Simulation summary

At the r²SCAN+U level, the (110) facet of NiAs2O4 [P4_2/mbc] shows a surface ionization energy of 6.2 eV.
According to r²SCAN+rVV10, BaLuAgTe3 [Cmcm] has a mean Bader basin volume (Ag) of 21.6 Å³, a mean Bader basin volume (Ba) of 28.1 Å³, a mean Bader basin volume (Lu) of 16.0 Å³ and a mean Bader basin volume (Te) of 40.7 Å³.